Simulation summary

r²SCAN run on orthorhombic SmNiGe [Pnma] (remark: 4f moments left out) finished: total magnetic moment = 0.00 μB/formula unit
r²SCAN run on LTO lanthanum cuprate finished: magnetic moment = 0.00 μB/formula unit
r²SCAN run on KZr18C9Br18 [P-3m1] finished: magnetic moment per formula unit = 0.00 μB
r²SCAN run on YCu4Cd [F-43m] finished: net magnetic moment per formula unit = 0.00 μB
r²SCAN run on hexagonal Pd2PtSb3 [P6322] finished: net magnetic moment per formula unit = 0.00 μB
r²SCAN run on Ir2FeAl [P4/mmm] finished: total magnetic moment = 0.00 μB per formula unit
r²SCAN run on triple perovskite NaBa3Ir2O9 [P63/mmc] (remark: the magnetic order is undecided) finished: net magnetic moment = 0.00 μB per formula unit
HSE06 run on tetragonal Rb2Zn5O6 [P-4m2] finished: magnetic moment per formula unit = 0.00 μB
PBEsol+SOC run on cubic Co2NiAl [Fm-3m] (remark: another spin order may be lower) finished: magnetic moment = 2.37 μB/formula unit
HSE06 run on Cd2Au2O7 [Fd-3m] finished: total spin moment = 0.00 μB/formula unit
PBE run on pyrophanite (manganese titanate) [R-3] (remark: not the ground state) finished: total magnetic moment per formula unit = 5.0 μB
r²SCAN run on elpasolite Rb2NaCrF6 finished: total spin moment per formula unit = 3.0 μB